{"compound": "magnesium silicide Mg2Si", "space_group": "Pnma, orthorhombic", "system": "Vac_Si^0, under silicon-rich conditions", "method": "r²SCAN", "ΔE_f without atomic relaxation [eV]": 1.52}
{"compound": "zirconium ditelluride contact to 1L germanium monosulfide", "method": "r²SCAN+rVV10", "work of adhesion W_adh for rigid separation [J/m2]": 0.285, "monolayer–substrate separation [angstrom]": 3.36, "contact work function [eV]": 5.01, "sheet-induced vacuum level shift [eV]": -0.0379}
{"compound": "V6WAl2", "space_group": "P-31m", "method": "r²SCAN", "ρ_calc [g/cc]": 7.12}
{"compound": "Na2GeN2", "space_group": "I4/mmm, tetragonal", "system": "biaxially strained by +1.5% in the (100) plane, cell otherwise fixed", "method": "CHGNet 0.3.0 (machine-learned potential)", "lowest optical phonon frequency at Γ (imaginary shown as negative) [cm^-1]": -175.8}
{"compound": "La12Ru2Pt5 intermetallic", "space_group": "C2/m, monoclinic", "method": "r²SCAN", "electron occupation of the 5d subshell per lanthanum atom": 2.1, "DOS-weighted average of E − E_F over occupied La 5d states [eV]": -2.03, "electron occupation of the 4f subshell per lanthanum atom": 0.2, "DOS-weighted average of E − E_F over occupied La 4f states [eV]": -2.22, "electron occupation of the 4d subshell per ruthenium atom": 7.4, "DOS-weighted average of E − E_F over occupied Ru 4d states [eV]": -2.24}
{"compound": "Zr5Pt intermetallic", "space_group": "Cmmm, orthorhombic", "method": "r²SCAN", "partial DOS of Zr 4d states at E_F per eV and Zr atom": 0.85, "partial DOS of Pt 5d states at E_F per eV and Pt atom": 0.18}
{"compound": "Bi2O2Se", "space_group": "I4/mmm", "method": "an optimally tuned hybrid (PBE-based)", "tuned fraction of short-range exact exchange [%]": 20.6, "spread of the WF selected for tuning [Å²]": 3.92}
{"compound": "titanium molybdenum ruthenium nitride TiMo2RuN2", "space_group": "Imm2, orthorhombic", "method": "PBEsol", "bulk resistivity at room temperature [μΩ·cm]": 78.2}
{"compound": "Al4B6O15", "space_group": "R3", "system": "electrons", "method": "HSE06+SOC", "peak relaxation-time-normalized power factor at 300 K [×10¹⁰ W/(m K² s)]": 3.2, "peak relaxation-time-normalized power factor at 600 K [×10¹⁰ W/(m K² s)]": 8.6, "peak relaxation-time-normalized power factor at 900 K [×10¹⁰ W/(m K² s)]": 15}
{"compound": "barium iron silicide BaFeSi3", "space_group": "I4mm, tetragonal", "method": "MACE-MPA-0 (machine-learned potential)", "lowest optical phonon frequency at Γ (imaginary shown as negative) [cm^-1]": 153.5}
{"compound": "tantalum nitride Ta2N", "space_group": "P-31m, trigonal", "system": "dilute Sn solute", "method": "r²SCAN", "remark": "it replaces Ta; with a chemical potential of -0.39 eV for the replaced atom", "enthalpy of solution from the pure element [eV]": 3.42}
{"compound": "C4H7O3N", "space_group": "Pc, monoclinic", "method": "r²SCAN+rVV10", "avg. Bader charge (C) [e]": 0.81, "avg. Bader charge (H) [e]": 0.27, "avg. Bader charge (O) [e]": -1.26, "avg. Bader charge (N) [e]": -1.36}
{"compound": "AgGa7 intermetallic", "space_group": "Fm-3m, cubic", "method": "r²SCAN", "elastic constant C11 [GPa]": 79.2, "elastic constant C12 [GPa]": 58.3, "elastic constant C44 [GPa]": 8.8}
{"compound": "TiRu2Pt intermetallic", "space_group": "P4/mmm, tetragonal", "method": "r²SCAN", "remark": "doubtful: it includes the strain energy of another functional's geometry", "formation energy per atom [eV atom⁻¹]": -0.50}
{"compound": "sodium rhenium oxide Na5ReO6", "space_group": "C2/m, monoclinic", "method": "r²SCAN", "rms vibrational amplitude of sodium along a single axis at T = 298 K [angstrom]": 0.118, "rms vibrational amplitude of rhenium along a single axis at T = 298 K [angstrom]": 0.066, "rms vibrational amplitude of oxygen along a single axis at T = 298 K [angstrom]": 0.084}
{"compound": "α-AlF3", "system": "S_F, growth conditions most conducive to defect formation", "method": "r²SCAN with HSE06 band edges", "remark": "further charges may be stable", "ΔE_f(q = +2) with the Fermi energy at the VBM [eV]": -3.06, "ΔE_f(q = 0) with the Fermi energy at the VBM [eV]": 2.92, "ΔE_f(q = -1) with the Fermi energy at the VBM [eV]": 9.42}